First-principles data

Fe2SiO5 (space group I41/amd) was studied in r²SCAN+U, where its maximum on-site magnetic moment equals 4.02 μ_B, its μ0M equals 0.00 T and its energy by which FM order is favored over the best competing order equals -79 meV per magnetic atom.
Within r²SCAN+rVV10, amorphous Si84Mg16 oxynitride with 69% N (remark: a learned potential made the glass) is found to have a density (d) of 2.891 g cm⁻³, a Young's modulus (Y) of 188 GPa, an average cation coordination number of 4.13, an average bond length of 1.791 Å and a formation energy relative to the pure elements of -1.60 eV per atom.
Br substituting for Ge in pyrite-type GeN2 (space group Pa-3) (1 in 8) was studied in r²SCAN, where its ΔE_sub equals 8.4 eV.
MoMgKCl6 (space group P-31c) was studied in r²SCAN+U+rVV10, where its calculated direct band gap equals 3.94 eV.
PtCd2 (space group Fm-3m) was studied in LDA, where its volume per atom equals 20 Å^3/atom.
Within r²SCAN+rVV10, In5KCl6 (space group C2/m) is found to have a K-site Vzz of 2.01 ×10²¹ V/m², an EFG asymmetry (K) of 0.35, an unsigned quadrupole coupling constant (QCC) of K of 2.94 MHz and a highest K NQR frequency of 1.50 MHz.
In3AgCa4 (space group P4/mmm) was studied in r²SCAN, where its hyperbolic window width equals 0.00 eV and its absorptive part ε2 of the interband dielectric function averaged from 800 to 2500 nm equals 20.
Within PBEsol, a GaCu2Mn(110) slab (space group Fm-3m) (6.2 Å thick film) is found to have a DOS near EF (about ±0.2 eV) of 0.442 states/eV per atom and a maximum local spin moment of 3.786 μ_B.
ZnIr2YLa (space group Pmmm) (1:1 superlattice) was studied in r²SCAN, where its volume per atom equals 21 Å^3/atom.
Holes in BPSe4 (space group I-4) was studied in HSE06 with spin–orbit coupling, where its Seebeck coefficient α for a doping density of 1e+18/cm³ at 900 K equals 594 uV/K, its Seebeck coefficient α for a doping density of 1e+19/cm³ at 900 K equals 398 uV/K, its Seebeck coefficient α for a doping density of 1e+20/cm³ at 900 K equals 223 uV/K and its Seebeck coefficient α for a doping density of 1e+21/cm³ at 900 K equals 126 uV/K.
Fe5HfS6 (space group P-31m) was studied in rSCAN (remark: not the ground state), where its calculated band gap Eg equals 0.0 eV.
ZrCu2Ca2S5 (space group C2/m) was studied in r²SCAN, where its root mean square displacement (RMSD) of Ca along the crystallographic a axis at 298 K equals 0.112 Å, its b-axis RMS displacement of Ca at 298 K equals 0.092 Å, its √⟨u_c²⟩ of Ca at 298 K equals 0.161 Å, its root mean square displacement (RMSD) of Cu along the crystallographic a axis at 298 K equals 0.110 Å, its b-axis RMS displacement of Cu at 298 K equals 0.114 Å and its √⟨u_c²⟩ of Cu at 298 K equals 0.105 Å.
Within r²SCAN, LiCaPt2Si2 (space group P-3m1) is found to have a wavelength of the reflectance dip of 670 nm and a reflectivity at the dip of 65 %.
holmium gallium garnet (Ga5Ho3O12) was studied in r²SCAN, where its vibrational free energy F_vib at T = 50 K equals 67 meV/atom, its vibrational free energy F_vib at T = 100 K equals 66 meV/atom, its vibrational free energy F_vib at T = 200 K equals 57 meV/atom, its vibrational free energy F_vib at T = 298 K equals 41 meV/atom, its vibrational free energy F_vib at T = 600 K equals -43 meV/atom and its vibrational free energy F_vib at T = 1000 K equals -211 meV/atom.
Within r²SCAN+rVV10 with HSE06 band edges, Te at the Sb position in Rb2Sb2Se3S (space group P1) (Wyckoff position 1a at (0.57, 0.44, 0.99), chemical potentials most favourable to the defect) is found to have a formation energy E_f of the defect with charge +1 for a Fermi level at the top of the valence band of -0.51 eV and a formation energy E_f of the defect with charge -1 for a Fermi level at the top of the valence band of 1.40 eV.
RuCo2Nb (space group P4/mmm) was studied in r²SCAN, where its volume per atom equals 13 Å^3/atom.
Within r²SCAN, amorphous ZnO–Al2O3–In2O3–SiO2 (68.3 mol% ZnO, 16.1 mol% Al2O3, 8.1 mol% In2O3, 7.5 mol% SiO2) (remark: a learned potential made the glass) is found to have a static dielectric constant ε0 of 11.672.
Holes in Sn5Rh6B2 (space group P-62m) was studied in r²SCAN with spin–orbit coupling (remark: The undoped crystal's own electrons and holes change the coefficient by 10 μV/K or more up to 10²¹ per cm³ at 300 K, up to 10²¹ at 600 K and up to 10²¹ at 900 K, and the second set's often at heavier doping and lower temperature too. Those values hang on the overlap, and on giving electrons and holes the same relaxation time. r2SCAN can close a real gap. HSE06 gives these bands no gap), where its maximum PF/τ at 300 K equals 1.1 ×10¹⁰ W/(m K² s), its maximum PF/τ at 600 K equals 1.1 ×10¹⁰ W/(m K² s) and its maximum PF/τ at 900 K equals 0.46 ×10¹⁰ W/(m K² s).
Ga2MnY (space group Cmcm) was studied in r²SCAN, where its volume per atom equals 19 Å^3/atom.
ScLi2CsBr6 (space group R-3) was studied in PET-MAD-S 1.6 (machine-learned potential), where its GH equals 7.09 GPa, its E_VRH equals 18.18 GPa, its elastic stiffness constant C11 equals 30.32 GPa, its elastic stiffness constant C12 equals 8.44 GPa, its elastic stiffness constant C13 equals 6.68 GPa and its elastic stiffness constant C33 equals 22.52 GPa.
Within HSE06+BSE, KAsF6 (space group R-3) (on the lattice of KPF6) is found to have a binding energy of the first direct exciton of 3.545 eV, a spectral position of the lowest-energy bright exciton of 5.917 eV and a 589 nm refractive index with excitonic contributions included of 1.497.
Holes in BiTeSe (space group C2/m) was studied in r²SCAN with spin–orbit coupling (remark: The undoped crystal's own electrons and holes change the coefficient by 10 μV/K or more up to 10¹⁹ per cm³ at 600 K and up to 10²⁰ at 900 K, and the second set's often at heavier doping and lower temperature too. Those values hang on the gap, and on giving electrons and holes the same relaxation time. r2SCAN usually makes a gap too narrow. HSE06 gives these bands a gap of 0.33 eV), where its Seebeck coefficient α for a doping density of 1e+18/cm³ at 300 K equals 440 uV/K, its Seebeck coefficient α for a doping density of 1e+19/cm³ at 300 K equals 267 uV/K, its Seebeck coefficient α for a doping density of 1e+20/cm³ at 300 K equals 125 uV/K and its Seebeck coefficient α for a doping density of 1e+21/cm³ at 300 K equals 48 uV/K.
Within r²SCAN shifted to the HSE06 gap, Pa2CuLi2S6 (space group C2/m) is found to have a calculated blueshift of the absorption onset from the bandgap of 0.02 eV, an energy at which direct absorption first reaches 10 per micrometre of 1.41 eV, an α at 589 nm (direct transitions only) of 5.0 per μm and a photovoltaic efficiency limit of a 0.5 μm film from direct optical transitions of 32.4 %.
Within r²SCAN+rVV10, SnCd4As4 (space group P-43m) is found to have a modulus of rigidity of 16 GPa and a Young's modulus (Y) of 44 GPa.